Computed values

LiAg2AuSi2P4 in C2 by r2SCAN → cell volume V 363.2 Å³, number of atoms in the cell 20
CuMnPdO4 in Imma by r2SCAN+U → cell volume V (Z = 4) 307.2 Å³, volume per atom 10.97 Å³
sodium zinc manganese iodide (NaZnMnI5) in R3 by r2SCAN → cell volume V (hexagonal axes) 1197 Å³, number of formula units Z 3, volume per atom 49.87 Å³
Ta-Pt compound TaPt in Pmma by PBEsol → cell volume V 63.76 Å³, number of formula units Z 2, volume per atom 15.94 Å³
calcium tin sulfide (Ca2SnS3) in P-3m1 by MACE-MPA-0 (machine-learned potential) → cell volume V (6 atoms) 146.1 Å³
SnSiO4 in F-43m by PBEsol → cell volume V 539.5 Å³, number of formula units Z 4
magnesium scandium copper boride (Mg2Sc2Cu4B) in I4/mmm by r2SCAN → cell volume V (Z = 2) 274.6 Å³
SrAcBi6 in P4/mmm by r2SCAN+rVV10 → cell volume V (8 atoms) 256.2 Å³
Sb2S3 in P21/m by rVV10 → cell volume V (Z = 2) 262.9 Å³
calcium zirconium oxide in Amm2 by AM05 → cell volume V (10 atoms) 141.1 Å³
Ta-Nb-W-Mo compound TaNbWMo3 in P2_1/m by SevenNet-l3i5 (machine-learned potential) → cell volume V 199.9 Å³, number of formula units Z 2
manganese silicide (Mn5Si3) in I4/mcm by r2SCAN → cell volume V (32 atoms) 403.5 Å³, volume per atom 12.61 Å³
CaAgZn2 in Fm-3m by PBEsol → cell volume V 293.3 Å³, number of atoms in the cell 16
rock-salt SiC in Fm-3m by rev-vdW-DF2 → cell volume V 66.92 Å³, number of formula units Z 4
La-Zn-Ga compound La3Zn4Ga4 in Immm by r2SCAN → cell volume V (Z = 2) 480.5 Å³
cesium manganese tribromide in P6_3/mmc by HSE06 (remark: not the ground state) → cell volume V 346.1 Å³, number of formula units Z 2
Tm2AlSi2 in Immm by r2SCAN → cell volume V (Z = 2) 194.1 Å³
Ag7Ga8MoTe4S12 in P1 by r2SCANh → cell volume V (Z = 1) 752.6 Å³
niobium zirconium titanium nitride (NbZrTi2N4) in Pmm2 by PBEsol → cell volume V (8 atoms) 81.76 Å³
Co-Pb compound CoPb in P6_3/mmc by r2SCAN → cell volume V 77.00 Å³, number of atoms in the cell 4
Sc2SnN3 in Immm by PET-OMAD-S (machine-learned potential) → cell volume V 145.1 Å³, number of formula units Z 2
Ta2NbCN2 in Pm by PBE → cell volume V (6 atoms) 70.79 Å³
GaAlAsSb in P3m1 by PBE → cell volume V (4 atoms) 106.7 Å³, volume per atom 26.68 Å³
thallium zinc scandium fluoride (TlZnScF6) in Imma by r2SCAN → cell volume V (Z = 4) 603.0 Å³, volume per atom 16.75 Å³
Si3P4 in P6_3/m by PBE → cell volume V (14 atoms) 304.8 Å³
lead zinc selenide (PbZnSe2) in P3m1 by PBEsol → cell volume V (Z = 1) 116.2 Å³
L12 VCo3 by r2SCAN → cell volume V (Z = 1) 43.32 Å³
strontium tungsten oxide (Sr3W2O9) in C2/c by r2SCAN → cell volume V (Z = 4) 724.1 Å³, volume per atom 12.93 Å³
Pt2PdTeSe5 in Cm by HSEsol → cell volume V (Z = 2) 370.2 Å³
titanium nickel silicide (TiNiSi4) in Amm2 by PBE → cell volume V (Z = 2) 162.4 Å³
LiH in Fm-3m by PET-OMAD-S (machine-learned potential) → cell volume V (Z = 4) 62.39 Å³, volume per atom 7.799 Å³
Sr2SbNbO6 in P4/mmm by r2SCAN → cell volume V 141.8 Å³, number of atoms in the cell 10, volume per atom 14.18 Å³